DFT results

compound & symmetry & case & observed & theory & remark & result \\
\hline
V4GaGe & P4/mmm & - & - & PBEsol & doubtful: two programs disagree under PBEsol & extinction coefficient at 589 nm 2.872 \\
stannite CuZn$_2$InS$_4$ & I$\bar{4}$2m & - & - & r²SCAN & - & atomic volume 20.4 Å3/atom \\
Li14P2O3N6 & P-3 & - & - & r²SCAN & - & ab-plane effective electron mass 0.68 mₑ; m$_e$* along c 0.67 mₑ \\
RbAu(SO$_4$)$_2$ & P$\bar{1}$ & - & - & HSE06 & - & calculated energy gap 3.45 eV \\
Sm$_2$O$_2$Se & P$\bar{3}$m1 & - & - & r2SCAN+rVV10 & - & formation energy -3.42 eV atom⁻¹ \\
Si$_{0.56}$Ta$_{0.32}$Al$_{0.12}$O$_{1.05}$N$_{0.7}$ glass & - & - & - & r²SCAN & a learned potential made the glass & per-atom formation energy -2.093 eV atom⁻¹ \\
Rb$_2$CuVO$_4$ & Pnma & - & - & r²SCAN & - & formation energy -2.06 eV atom⁻¹ \\
CaRuIrP$_2$ & P3$_2$21 & - & - & r²SCAN & - & ε$_2$^inter(0.5 eV) 37; ε$_2$^inter(0.75 eV) 25; ε$_2$^inter(1 eV) 14; ε$_2$^inter(1.25 eV) 11; ε$_2$^inter(1.5 eV) 17; ε$_2$^inter(2 eV) 17 \\
W$_2$Zr$_2$Se$_3$Te$_5$ & P3m1 & on the lattice of W2Mo2Se3Te5 & - & r2SCAN+rVV10 & - & DOS within ~0.4 eV of E$_F$ 0.477 states/eV per atom \\
double perovskite Sr$_2$SmSbO$_6$ & - & Li atom occupying a Sr lattice site & - & DD-RSH-CAM & 4f levels left out & E(+/0) - E$_{VBM}$ 1.69 eV; donor ionization energy (+/0) 5.47 eV; acceptor ionization energy (0/-) 1.91 eV; E$_{CBM}$ - E(0/-) 5.25 eV \\
Cd2Sn2SbP3 & C2 & - & - & r2SCAN+rVV10 & - & avg. Bader charge (Cd) 0.57 e; avg. Bader charge (Sn) 0.88 e; avg. Bader charge (Sb) -0.38 e; avg. Bader charge (P) -0.84 e \\
Al & Pm & - & Al (Fm-3m): cohesive energy 330 kJ/mol (sublimation enthalpy at 298 K); Al (cubic, Fm-3m): density 2.7 g/cm³ (293 K) & r²SCAN & - & theoretical density 2.50 g/cc; energy above the lowest-energy combination of other phases 66 meV per atom; atomization energy per atom 3.53 eV atom⁻¹; Fermi-level density of states 0.35 per eV per atom \\
Ga$_3$AlN$_4$ & Cm & electron transport & - & r2SCAN+SOC & - & maximum S²σ/τ at room temperature 1.9 ×10¹⁰ W/(m K² s); maximum S²σ/τ at 600 K 5.3 ×10¹⁰ W/(m K² s); maximum S²σ/τ at 900 K 9.5 ×10¹⁰ W/(m K² s) \\
Rb$_2$MoOF$_5$ & I4mm & - & - & r2SCAN+U shifted to the HSE06 gap & - & n$_o$(589 nm) 1.53; real part of the refractive index for E ∥ c at 589 nm 1.70 \\
AuAg$_2$Te$_2$ & C2/m & - & - & PBEsol & - & Te-site bond length averaged over the 4 nearest neighbours 2.802 Å \\
Na2PbHfTe4 & P2/m & - & - & r2SCAN+rVV10 & - & energy above the hull (EAH) 31 meV per atom; atomization energy per atom 3.67 eV atom⁻¹; theoretical density 6.37 g/cc; formation energy per atom including spin-orbit coupling -0.881 eV atom⁻¹ \\
Fe$_3$Rh$_3$Pt$_2$ & Pmmm & - & - & r²SCAN & - & net spin magnetic moment including spin–orbit interaction 3.35 μB per formula unit \\
La$_4$Zn$_2$O & I4/mmm & (001) slab & - & r²SCAN & - & work function 2.12 eV \\
Ba4SrF10 & I4/m & (312) surface, ending in Ba4SrF10 over Ba4SrF10, from the bulk band edges & - & HSE06 & - & surface electron affinity (EA) -0.55 eV \\
NaDyS2 & R-3m & -2% biaxial strain in the (11-20) plane & - & MACE-MPA-0 (machine-learned potential) & - & wavenumber of the lowest-lying optical phonon at the Brillouin zone centre (negative if imaginary) 120.2 cm-1 \\
Ba$_2$MgAsP & Cmc2$_1$ & - & - & HSE06+SOC & - & intrinsic σ/τ at 900 K 0.00033 ×10¹⁸ per Ω m s \\
Mg$_3$Ga$_2$Sn$_2$ & C2/m & - & - & r²SCAN & - & electric field gradient (EFG) V$_{zz}$ at gallium nuclei -1.51 ×10²¹ V/m²; quadrupole asymmetry parameter for gallium 0.93; Ga NQCC (absolute value) 6.24 MHz; highest Ga NQR frequency 3.54 MHz; electric field gradient (EFG) V$_{zz}$ at tin nuclei 2.92 ×10²¹ V/m²; quadrupole asymmetry parameter for tin 0.33 \\
GeAs$_4$Te$_7$ & P$\bar{3}$m1 & - & - & GW (G0W0@r2SCAN) & - & quasi-particle pole strength at the valence band top 0.76; Z$_{CBM}$ 0.76 \\
Ba$_2$CoO$_4$ & Pnma & - & - & r2SCAN+U shifted to the HSE06 gap & - & long-wavelength index of refraction 2.03; electronic dielectric constant 4.14; refractive index n (λ = 589 nm) 2.13; long-wavelength birefringence 0.075; optical birefringence at 589 nm 0.085; Abbe no. 13 \\
U$_3$B$_2$C$_4$ & Immm & - & - & r²SCAN & - & energy above the hull (EAH) 0.0 meV per atom; atomization energy per atom 7.02 eV atom⁻¹; theoretical density 11.84 g/cc; formation energy per atom including spin-orbit coupling -0.495 eV atom⁻¹ \\
BiSe$_2$ & C2/m & P atom occupying a Se lattice site, site 4i at 0.39 0 0.93, in the growth that favours it most & - & r2SCAN+rVV10 with HSE06 band edges & - & midgap formation energy 1.48 eV \\
TaTe$_2$H & R3m & - & - & MACE-MPA-0+D3(BJ) (machine-learned potential) & - & bulk modulus K 56 GPa \\
Zn(N3)2 & C2 & - & - & G0W0 with spin-orbit coupling & - & calculated energy gap 7.08 eV \\
La$_3$ZnAl$_3$Ge$_2$ & P$\bar{6}$2m & - & - & r²SCAN & - & electric field gradient (EFG) V$_{zz}$ at germanium nuclei -12.7 ×10²¹ V/m²; quadrupole asymmetry parameter for germanium 0.00; Ge NQCC (absolute value) 60.3 MHz; highest Ge NQR frequency 10.0 MHz \\
C11H10N2O5 & P-1 & - & - & r2SCAN+rVV10 & - & K/G 2.68; speed of sound (longitudinal) 3.71 km/s; transverse acoustic velocity 1.85 km/s; Debye sound velocity v$_D$ 2.08 km/s; Debye temperature T$_D$ 295 K; minimum lattice thermal conductivity κ$_{min}$ 0.94 W/(m·K) \\
CsCdRuBr$_6$ & C2 & - & - & r2SCAN+rVV10 shifted to the HSE06 gap & - & calculated offset of the absorption onset above the band gap 0.03 eV; direct-transition absorption coefficient α(589 nm) 7.7 per μm; limiting efficiency of a 0.5-micrometre-thick solar cell based on the direct absorption spectrum 12.2 % \\
Mo$_4$IrPt$_2$Ni & Amm2 & - & - & MACE-MPA-0 (machine-learned potential) & - & bulk modulus K 261 GPa \\